Calculated properties

formula, space group, case, method, largest atomic spin magnetic moment [μB]
monoclinic Mn2GeCl6, "C2/m, no. 12", 90-degree spiral spin configuration, DFT-HSE06, 4.502